Computed values

Task: estimate the r²SCAN with spin–orbit coupling result for orthorhombic Na₂InCl₅ (space group #63).
Answer: valence spin splitting 0.00 meV, valence spin splitting coefficient α 0.00 eV Å, conduction spin splitting 0.00 meV and conduction spin splitting coefficient α 0.00 eV Å

Q: What does r²SCAN with spin–orbit coupling give for monoclinic K₃Ce₂NpN₆ (space group #12)?
A: The valence spin splitting is 0.00 meV, the valence spin splitting coefficient α is 0.00 eV Å, the conduction spin splitting is 0.00 meV and the conduction spin splitting coefficient α is 0.00 eV Å.

Q: What does r²SCAN with spin–orbit coupling give for monoclinic Li₂CeHgSe₄ (space group #10)?
A: The valence spin splitting is 0.00 meV, the valence spin splitting coefficient α is 0.00 eV Å, the conduction spin splitting is 0.00 meV and the conduction spin splitting coefficient α is 0.00 eV Å.

Q: What does r²SCAN with spin–orbit coupling give for LiTlZrSe3 (space group P21/m)?
A: The valence spin splitting is 0.00 meV, the valence spin splitting coefficient α is 0.00 eV Å, the conduction spin splitting is 0.00 meV and the conduction spin splitting coefficient α is 0.00 eV Å.

Task: estimate the r²SCAN with spin–orbit coupling result for rhombohedral Cs₄ZnSb₂ (space group #166).
Answer: valence spin splitting 0.00 meV, valence spin splitting coefficient α 0.00 eV Å, conduction spin splitting 0.00 meV and conduction spin splitting coefficient α 0.00 eV Å

Task: estimate the r²SCAN with spin–orbit coupling result for orthorhombic Ba₂LaInTe₅ (space group #36).
Answer: valence spin splitting 0.00 meV, valence spin splitting coefficient α 0.19 eV Å, conduction spin splitting 11 meV and conduction spin splitting coefficient α 0.61 eV Å

Task: estimate the r²SCAN with spin–orbit coupling result for rhombohedral K₄BeAs₂ (space group #166).
Answer: valence spin splitting 0.00 meV, valence spin splitting coefficient α 0.00 eV Å, conduction spin splitting 0.00 meV and conduction spin splitting coefficient α 0.00 eV Å

Q: What does r²SCAN with spin–orbit coupling give for triclinic CaNbO₄ (space group #2)?
A: The valence spin splitting is 0.00 meV, the valence spin splitting coefficient α is 0.00 eV Å, the conduction spin splitting is 0.00 meV and the conduction spin splitting coefficient α is 0.00 eV Å.

Task: estimate the r²SCAN with spin–orbit coupling result for orthorhombic C₄H₈Cl₄O₂Te (space group #63).
Answer: valence spin splitting 0.00 meV, valence spin splitting coefficient α 0.00 eV Å, conduction spin splitting 0.00 meV and conduction spin splitting coefficient α 0.00 eV Å

Q: What does r²SCAN with spin–orbit coupling give for trigonal AcMgReO₆ (space group #149)?
A: The valence spin splitting is 170 meV, the conduction spin splitting is 4 meV and the conduction spin splitting coefficient α is 0.10 eV Å.

Q: What does r²SCAN with spin–orbit coupling give for wurtzite-stannite Cu₂HgGeS₄ (space group #31)?
A: The valence spin splitting is 0.00 meV, the valence spin splitting coefficient α is 0.06 eV Å, the conduction spin splitting is 0.00 meV and the conduction spin splitting coefficient α is 0.07 eV Å.

Task: estimate the r²SCAN with spin–orbit coupling result for monoclinic NaTl₂InI₄ (space group #10).
Answer: valence spin splitting 0.00 meV, valence spin splitting coefficient α 0.00 eV Å, conduction spin splitting 0.00 meV and conduction spin splitting coefficient α 0.00 eV Å

Task: estimate the r²SCAN with spin–orbit coupling result for triclinic C₁₂H₁₁N₃O₂ (space group #2).
Answer: valence spin splitting 0.00 meV, valence spin splitting coefficient α 0.00 eV Å, conduction spin splitting 0.00 meV and conduction spin splitting coefficient α 0.00 eV Å

Task: estimate the r²SCAN with spin–orbit coupling result for monoclinic ThCN (space group #12).
Answer: valence spin splitting 0.00 meV, valence spin splitting coefficient α 0.00 eV Å, conduction spin splitting 0.00 meV and conduction spin splitting coefficient α 0.00 eV Å

Q: What does r²SCAN with spin–orbit coupling give for orthorhombic CuPdGaO₄ (space group #74)?
A: The valence spin splitting is 0.00 meV, the valence spin splitting coefficient α is 0.00 eV Å, the conduction spin splitting is 0.00 meV and the conduction spin splitting coefficient α is 0.00 eV Å.

Task: estimate the r²SCAN with spin–orbit coupling result for triclinic C₁₀H₉N₃O₂S₂ (space group #2).
Answer: valence spin splitting 0.00 meV, valence spin splitting coefficient α 0.00 eV Å, conduction spin splitting 0.00 meV and conduction spin splitting coefficient α 0.00 eV Å

Q: What does r²SCAN with spin–orbit coupling give for monoclinic Li₃Tl₂I₅ (space group #12)?
A: The valence spin splitting is 0.00 meV, the valence spin splitting coefficient α is 0.00 eV Å, the conduction spin splitting is 0.00 meV and the conduction spin splitting coefficient α is 0.00 eV Å.

Q: What does r²SCAN with spin–orbit coupling give for calomel (HgCl)?
A: The valence spin splitting is 0.00 meV, the valence spin splitting coefficient α is 0.00 eV Å, the conduction spin splitting is 0.00 meV and the conduction spin splitting coefficient α is 0.00 eV Å.

Q: What does r²SCAN with spin–orbit coupling give for orthorhombic Ba₂OSe (space group #36)?
A: The valence spin splitting is 13 meV, the valence spin splitting coefficient α is 0.17 eV Å and the conduction spin splitting is 0.00 meV.

Task: estimate the r²SCAN with spin–orbit coupling result for Ag3Br5 (space group P-1).
Answer: valence spin splitting 0.00 meV, valence spin splitting coefficient α 0.00 eV Å, conduction spin splitting 0.00 meV and conduction spin splitting coefficient α 0.00 eV Å

Task: estimate the r²SCAN with spin–orbit coupling result for ZnN2F2 (space group P-3m1).
Answer: valence spin splitting 0.00 meV, valence spin splitting coefficient α 0.00 eV Å, conduction spin splitting 0.00 meV and conduction spin splitting coefficient α 0.00 eV Å

Q: What does r²SCAN with spin–orbit coupling give for rhombohedral FrICl₂ (space group #166)?
A: The valence spin splitting is 0.00 meV, the valence spin splitting coefficient α is 0.00 eV Å, the conduction spin splitting is 0.00 meV and the conduction spin splitting coefficient α is 0.00 eV Å.

Q: What does r²SCAN with spin–orbit coupling give for CsK2TaPo4 (space group I-42m)?
A: The valence spin splitting is 19 meV, the valence spin splitting coefficient α is 0.35 eV Å, the conduction spin splitting is 5 meV and the conduction spin splitting coefficient α is 0.15 eV Å.

Q: What does r²SCAN with spin–orbit coupling give for rhombohedral CsTlAg₂F₆ (space group #146)?
A: The valence spin splitting is 49 meV and the conduction spin splitting is 0.00 meV.